Calculated properties

* Y2Al (I4/mmm): r2SCAN meta-GGA enthalpy of formation -0.28 eV atom⁻¹
* AsCu₂LiS₄ (I4̄2m): r2SCAN-L (remark: doubtful: it includes the strain energy of another functional's geometry) enthalpy of formation -0.50 eV atom⁻¹
* ordered SrSe₀.₇₅S₀.₂₅ (P2/c): r2SCAN+rVV10 enthalpy of formation -2.41 eV atom⁻¹
* Al₂GeSe (I4̄2d): r2SCAN meta-GGA enthalpy of formation -0.44 eV atom⁻¹
* LaY2ScBi4 (P2/m): r2SCAN+rVV10 enthalpy of formation -1.07 eV atom⁻¹
* Cu₃Ge₄InLa₂ (P4̄m2): r2SCAN meta-GGA enthalpy of formation -0.53 eV atom⁻¹
* PbBiO2Cl (Cmcm): optB88-vdW enthalpy of formation -1.48 eV atom⁻¹
* B₄MnW (P2₁/m): DFT-LDA (remark: doubtful: it includes the strain energy of another functional's geometry) enthalpy of formation -0.28 eV atom⁻¹
* Ca₆O₂SiSn (I4/mmm): DFT (PBEsol) enthalpy of formation -1.62 eV atom⁻¹
* Mo₄TaTi (Cmmm): r2SCAN meta-GGA enthalpy of formation -0.18 eV atom⁻¹
* Sr₂RuC₁₈H₁₈Br₄Cl₂ (P1̄): r2SCAN+rVV10 enthalpy of formation -0.43 eV atom⁻¹
* CdCs₂O₄Pb (I4̄): r2SCAN meta-GGA enthalpy of formation -1.28 eV atom⁻¹